Simulation summary

crystal & symmetry & case & method & E$_{rel}$ (reference: I422 ordering, 100% unlike pairs) [meV per atom] \\
\hline
CsKTl2Se4 & I422 & I422 order with 33% unlike pairs & HSE06 & -3.787 \\